| compound | space group | case | method | result |
|---|---|---|---|---|
| CdAsP | I212121 | S on P's site | HSE06 | charge-state transition level (0/+) referenced to the VBM 1.13 eV; charge-state transition level (0/+) under the CBM 0.01 eV |
| ordered In0.5Ga1.5O3 | P-1 | N_O, 2i site at (0.46, 0.35, 0.93) | HSE06 | charge-state transition level (0/+) referenced to the VBM 0.99 eV; charge-state transition level (0/+) under the CBM 2.77 eV; charge-state transition level (-/0) referenced to the VBM 1.76 eV; charge-state transition level (-/0) under the CBM 2.00 eV |